At the r2SCAN meta-GGA level, SnTi8Ge7Sb4Te4 (Cmm2) shows a cell volume V of 935.5 Å³ and a number of formula units Z of 2. At the DFT (PBE) level, α-calcium shows a cell volume of 168.9 Å³ and a number of atoms in the cell of 4. According to N12, chalcopyrite cadmium tin arsenide has a unit cell volume of 448.4 Å³ and a number of atoms in the cell of 16. According to HSE06 hybrid DFT, GaInAsSb (R3m) has a volume of the conventional unit cell (hexagonal axes) of 691.8 Å³ and a number of formula units Z of 6. According to PET-OMat-S (machine-learned potential), NiTa3 (Pm-3n) has a cell volume V of 131.6 Å³, a number of atoms in the cell of 8 and a volume per atom of 16.45 Å³. At the r2SCAN meta-GGA level, HgInGaTe4 (I-4) shows a cell volume V of 477.8 Å³, a number of formula units Z of 2 and a volume per atom of 34.13 Å³. According to BEEF-vdW, CuPd3O (Pm-3m) has a unit cell volume (5 atoms) of 73.76 Å³ and a volume per atom of 14.75 Å³. According to r2SCAN meta-GGA, GaZn3Pt4La2 (P-4m2) has a unit cell volume of 192.7 Å³ and a number of formula units Z of 1. According to DFT (PBEsol), Ca2IrGaO6 (C2/m) has a unit cell volume (20 atoms) of 224.8 Å³. At the MACE-MPA-0+D3(BJ) (machine-learned potential) level, Al2NP (P3m1) shows a unit cell volume of 177.9 Å³ and a number of atoms in the cell of 12. According to SevenNet-l3i5 (machine-learned potential), A15 SnTa3 has a conventional cell volume of 151.1 Å³ and a number of formula units Z of 2. According to r2SCAN+D3(BJ), Ti3Se3S2Te (Cm) has a unit cell volume (Z = 2) of 395.3 Å³.